Compound  Space group  Theory  Result
hexagonal GaMg2  P63/mmc, no. 194  DFT-LDA  unit cell volume (6 atoms) 121.0 Å³
rhombohedral IMo3Te3  R-3, no. 148  r2SCAN meta-GGA  unit cell volume (hexagonal axes, Z = 6) 1141 Å³
Mg4SiGe3P2As6  P1  r2SCAN meta-GGA  unit cell volume 377.9 Å³; number of formula units Z 1
cubic IrSi  P213, no. 198  CHGNet 0.3.0 (machine-learned potential)  unit cell volume (Z = 4) 108.7 Å³
fluorite-type PtSn2  Fm-3m  r2SCAN+rVV10  unit cell volume (Z = 4) 268.6 Å³; volume per atom 22.38 Å³
monoclinic KSe3Tl  P21/c, no. 14  r2SCAN meta-GGA  unit cell volume 657.2 Å³; number of formula units Z 4
monoclinic CuPr2Si2  C2/m, no. 12  r2SCAN meta-GGA  unit cell volume 445.2 Å³; number of formula units Z 4
Pb4S3Te  Cmmm  DFT (PBEsol)  unit cell volume (16 atoms) 441.7 Å³; volume per atom 27.61 Å³
trigonal AlGaP2  P3m1, no. 156  DFT (PBE)  unit cell volume (4 atoms) 83.78 Å³
monoclinic As3Ba  P21/c, no. 14  r2SCAN+D3(BJ)-ATM  unit cell volume (Z = 4) 457.5 Å³
trigonal BGaP2  P3m1, no. 156  DFT (PBEsol)  unit cell volume (4 atoms) 62.30 Å³
monoclinic AlGaIn4P6  Cm, no. 8  PET-OMAD-S (machine-learned potential)  unit cell volume (Z = 2) 566.2 Å³
Na3NiOs2O9  P-3m1  r2SCAN+U  unit cell volume 169.9 Å³; number of atoms in the cell 15
NaLiW2N2F8  P1  DFT (PBE)  unit cell volume 212.7 Å³; number of atoms in the cell 14
cubic BiRuTa  F-43m, no. 216  r2SCAN meta-GGA  unit cell volume 246.7 Å³; number of formula units Z 4
orthorhombic Co6Cu5Ga  Cmmm, no. 65  DFT (PBEsol)  unit cell volume (24 atoms) 265.5 Å³; volume per atom 11.06 Å³
monoclinic Au3Ba3O  C2/m, no. 12  r2SCAN meta-GGA  unit cell volume (28 atoms) 852.6 Å³
Cu2Te2S  C2/m  r2SCAN meta-GGA  unit cell volume (20 atoms) 453.0 Å³; volume per atom 22.65 Å³
ilmenite O3SnZn  -  rigid-ion Morse (force field)  unit cell volume (hexagonal axes) 336.6 Å³; number of formula units Z 6
tetragonal Al4LaPd5  P4/mmm, no. 123  PET-OMat-S (machine-learned potential)  unit cell volume 162.6 Å³; number of formula units Z 1
tetragonal RuTa2  P4/mmm, no. 123  DFT (PBEsol)  unit cell volume 97.13 Å³; number of formula units Z 2
tetragonal C2GeSi3  I-4m2, no. 119  revPBE  unit cell volume 171.2 Å³; number of formula units Z 2
orthorhombic Si3Sn2  Imm2, no. 44  GFN1-xTB (tight binding)  unit cell volume 520.2 Å³; number of formula units Z 4; volume per atom 26.01 Å³
orthorhombic AgGa2La6  Immm, no. 71  r2SCAN meta-GGA  unit cell volume 1139 Å³; number of atoms in the cell 36
trigonal Ir3Si2  P-3m1, no. 164  DFT (PBEsol)  unit cell volume 70.10 Å³; number of formula units Z 1; volume per atom 14.02 Å³
monoclinic O4PbPt  P2/m, no. 10  r2SCAN meta-GGA  unit cell volume (Z = 1) 73.83 Å³; volume per atom 12.31 Å³
cubic PtTi2W  Fm-3m, no. 225  HSE06 hybrid DFT  unit cell volume (16 atoms) 244.6 Å³
AgRhPt2Al4  P4mm  HSE06 hybrid DFT  unit cell volume 116.4 Å³; number of atoms in the cell 8; volume per atom 14.54 Å³
In4AlAs2Sb3  Cm  PET-OMat-S+D3(BJ) (machine-learned potential)  unit cell volume 621.5 Å³; number of formula units Z 2; volume per atom 31.07 Å³
monoclinic AgAu3Pd6Sn2  Cm, no. 8  HSE06 hybrid DFT  unit cell volume (Z = 2) 398.7 Å³; volume per atom 16.61 Å³
orthorhombic Hf2O6Sn  Pbcn, no. 60  r2SCAN+rVV10  unit cell volume (Z = 4) 433.4 Å³; volume per atom 12.04 Å³
BaSrPdPtH8  Cm  DFT (PBEsol)  unit cell volume (24 atoms) 304.7 Å³